DFT results

YNi$_4$Si in #65
functional: r2SCAN meta-GGA
average on-site IFC (Y): 116 N/m
average on-site IFC (Ni): 147 N/m
average on-site IFC (Si): 164 N/m

YP3O9 in C2221
functional: r2SCAN meta-GGA
average on-site IFC (Y): 206 N/m
average on-site IFC (P): 1048 N/m
average on-site IFC (O): 397 N/m

NiAl$_2$Cl$_8$ in #15
functional: r²SCAN+U+rVV10
average on-site IFC (Ni): 112 N/m
average on-site IFC (Al): 261 N/m
average on-site IFC (Cl): 105 N/m

CaAg$_2$ZnF$_8$ in #2
functional: r2SCAN meta-GGA
average on-site IFC (Ag): 220 N/m
average on-site IFC (Ca): 139 N/m
average on-site IFC (Zn): 163 N/m
average on-site IFC (F): 93 N/m

ordered Sc$_2$Te$_{2.5}$Se$_{0.5}$ in #12
functional: r²SCAN+rVV10
average on-site IFC (Sc): 93 N/m
average on-site IFC (Te): 91 N/m
average on-site IFC (Se): 81 N/m

Cu2Te2O5Br2 in P-4
functional: r2SCAN meta-GGA
average on-site IFC (Cu): 186 N/m
average on-site IFC (Te): 394 N/m
average on-site IFC (Br): 59 N/m
average on-site IFC (O): 208 N/m

C$_2$H$_5$N$_3$OS in #14
functional: r²SCAN+rVV10
average on-site IFC (C): 845 N/m
average on-site IFC (H): 247 N/m
average on-site IFC (O): 457 N/m
average on-site IFC (N): 816 N/m
average on-site IFC (S): 201 N/m

Na$_2$Dy$_2$B$_2$TeO$_{10}$ in #14
functional: r2SCAN meta-GGA
average on-site IFC (Na): 43 N/m
average on-site IFC (Dy): 262 N/m
average on-site IFC (B): 622 N/m
average on-site IFC (Te): 765 N/m
average on-site IFC (O): 288 N/m

Ba2AgO2F in R-3m
functional: r2SCAN meta-GGA
average on-site IFC (Ag): 155 N/m
average on-site IFC (Ba): 102 N/m
average on-site IFC (O): 133 N/m
average on-site IFC (F): 29 N/m

ZnSeO$_4$·H$_2$O in #15
functional: r2SCAN meta-GGA
average on-site IFC (Zn): 137 N/m
average on-site IFC (H): 247 N/m
average on-site IFC (Se): 945 N/m
average on-site IFC (O): 325 N/m

TeSO4 in Cc
functional: r2SCAN meta-GGA
average on-site IFC (Te): 355 N/m
average on-site IFC (S): 637 N/m
average on-site IFC (O): 244 N/m

Li$_8$CeO$_6$ in #148
functional: r2SCAN meta-GGA
average on-site IFC (Li): 82 N/m
average on-site IFC (Ce): 353 N/m
average on-site IFC (O): 143 N/m